Calculations on EuAg5 (P6/mmm) with DFT-PBEsol yield a current weighted mean free path at 300 K of 14 nm and a currents spin polarisation towards the majority of -23 %.